DFT results

* monoclinic AgTi(SO4)2 (space group No. 12): r2SCAN+U conduction-band effective mass along a 9.0 m_e, electron effective mass along b 19 m_e